With r2SCAN+U shifted to the HSE06 gap, we obtain for Fe3P6O20 (C2221) a long-wavelength refractive index of 2.17, an optical permittivity ε_opt of 4.71, an optical anisotropy Δn in the long-wavelength limit of 0.895, a birefringence at a wavelength of 589 nm of 1.259, a lowest photon energy with direct absorption coefficient α_dir ≥ 1 μm⁻¹ of 1.12 eV and a calculated offset of the absorption onset above the band gap of 0.07 eV.
With r2SCAN shifted to the HSE06 gap with spin–orbit coupling, we obtain for RbSrHgBi (No. 216) a long-wavelength refractive index of 4.57, an optical permittivity ε_opt of 20.9, a n(589 nm) of 2.14, a lowest photon energy with direct absorption coefficient α_dir ≥ 1 μm⁻¹ of 0.67 eV, a calculated offset of the absorption onset above the band gap of 0.00 eV and a lowest photon energy with direct absorption coefficient α_dir ≥ 10 μm⁻¹ of 0.94 eV.
With r2SCAN shifted to the HSE06 gap with spin–orbit coupling, we obtain for PbBiO2I (No. 63) a long-wavelength refractive index of 2.52, an optical permittivity ε_opt of 6.35, a n(589 nm) of 2.71, an optical anisotropy Δn in the long-wavelength limit of 0.154, a birefringence at a wavelength of 589 nm of 0.202 and a lowest photon energy with direct absorption coefficient α_dir ≥ 1 μm⁻¹ of 2.82 eV.
Calculations on FeH10C8O12 (No. 2) with r2SCAN+U+rVV10 shifted to the HSE06 gap yield a long-wavelength refractive index of 1.84, an optical permittivity ε_opt of 3.37, a n(589 nm) of 1.92, an optical anisotropy Δn in the long-wavelength limit of 0.546, a birefringence at a wavelength of 589 nm of 0.664 and a νd of 11.
With r2SCAN+U shifted to the HSE06 gap, we obtain for Sr2Ni(BO3)2 (No. 12) a long-wavelength refractive index of 1.76, an optical permittivity ε_opt of 3.11, a n(589 nm) of 1.78, an optical anisotropy Δn in the long-wavelength limit of 0.063, a birefringence at a wavelength of 589 nm of 0.065 and a νd of 59.
With r2SCAN+rVV10 shifted to the HSE06 gap, we obtain for K2NpSe3 (No. 12) a long-wavelength refractive index of 2.24, an optical permittivity ε_opt of 5.03, a n(589 nm) of 2.43, an optical anisotropy Δn in the long-wavelength limit of 0.140, a birefringence at a wavelength of 589 nm of 0.243 and a lowest photon energy with direct absorption coefficient α_dir ≥ 1 μm⁻¹ of 2.52 eV.
With r2SCAN+rVV10 shifted to the HSE06 gap, we obtain for ZnInAsTe (No. 160) a long-wavelength refractive index of 3.08, an optical permittivity ε_opt of 9.51, a n(589 nm) of 3.44, an optical anisotropy Δn in the long-wavelength limit of 0.022, a birefringence at a wavelength of 589 nm of 0.005 and a lowest photon energy with direct absorption coefficient α_dir ≥ 1 μm⁻¹ of 1.07 eV.
Calculations on Na4CuAgP2 (No. 12) with r2SCAN shifted to the HSE06 gap yield a long-wavelength refractive index of 2.92, an optical permittivity ε_opt of 8.52, an optical anisotropy Δn in the long-wavelength limit of 0.795, a birefringence at a wavelength of 589 nm of 0.992 and a lowest photon energy with direct absorption coefficient α_dir ≥ 1 μm⁻¹ of 1.68 eV.